First-principles data

Crystal & Space group & Theory & Result \\
\hline
Sr₅InGe₂ & I4/mcm, #140 & DFT (r2SCAN) & mean Bader basin volume V_Bader of Sr 24.5 Å3; mean Bader basin volume V_Bader of In 73.9 Å3; mean Bader basin volume V_Bader of Ge 43.0 Å3 \\
PdPt₉Cu₂ & P4/mmm, #123 & DFT (r2SCAN) & mean Bader basin volume V_Bader of Pd 13.5 Å3; mean Bader basin volume V_Bader of Pt 15.9 Å3; mean Bader basin volume V_Bader of Cu 9.8 Å3 \\
La2YBi3 & Immm & r2SCAN+rVV10 & mean Bader basin volume V_Bader of La 24.7 Å3; mean Bader basin volume V_Bader of Y 18.4 Å3; mean Bader basin volume V_Bader of Bi 46.7 Å3 \\
ScNiCuGa & F4̄3m, #216 & DFT (r2SCAN) & mean Bader basin volume V_Bader of Sc 10.0 Å3; mean Bader basin volume V_Bader of Ni 15.5 Å3; mean Bader basin volume V_Bader of Cu 14.7 Å3; mean Bader basin volume V_Bader of Ga 15.6 Å3 \\
MgZr₄Ru₅ & P4/mmm, #123 & DFT (r2SCAN) & mean Bader basin volume V_Bader of Mg 5.4 Å3; mean Bader basin volume V_Bader of Zr 12.9 Å3; mean Bader basin volume V_Bader of Ru 22.4 Å3 \\
Ba3YSb3 & C2/c & r2SCAN+rVV10 & mean Bader basin volume V_Bader of Ba 31.0 Å3; mean Bader basin volume V_Bader of Y 18.9 Å3; mean Bader basin volume V_Bader of Sb 52.7 Å3 \\
Y₃Rh & Pnma, #62 & DFT (r2SCAN) & mean Bader basin volume V_Bader of Y 23.6 Å3; mean Bader basin volume V_Bader of Rh 38.1 Å3 \\
YNiZn3 & P21/m & DFT (r2SCAN) & mean Bader basin volume V_Bader of Y 16.4 Å3; mean Bader basin volume V_Bader of Ni 15.3 Å3; mean Bader basin volume V_Bader of Zn 17.3 Å3 \\
hcp Tc & P63/mmc & DFT (r2SCAN) & mean Bader basin volume V_Bader of Tc 14.2 Å3 \\
C5H12F5N2P & Cc & r2SCAN+rVV10 & mean Bader basin volume V_Bader of C 8.4 Å3; mean Bader basin volume V_Bader of H 5.8 Å3; mean Bader basin volume V_Bader of P 2.6 Å3; mean Bader basin volume V_Bader of N 10.6 Å3; mean Bader basin volume V_Bader of F 14.1 Å3 \\
Sr₃LaMn₂W₂O₁₂ & P1, #1 & r2SCAN+U & mean Bader basin volume V_Bader of Sr 16.0 Å3; mean Bader basin volume V_Bader of La 17.9 Å3; mean Bader basin volume V_Bader of Mn 9.5 Å3; mean Bader basin volume V_Bader of W 9.0 Å3; mean Bader basin volume V_Bader of O 13.2 Å3 \\
Rh2HfIn & P4/mmm & DFT (r2SCAN) & mean Bader basin volume V_Bader of Rh 19.4 Å3; mean Bader basin volume V_Bader of Hf 12.6 Å3; mean Bader basin volume V_Bader of In 16.0 Å3 \\